Computed values

r²SCAN + SOC run on Ba3FeO4 (R-3c, No. 167) finished: m_orb(Fe) for M ∥ c = 0.010 μB, orbital moment μ_L of Fe for spins parallel to the a axis = 0.038 μB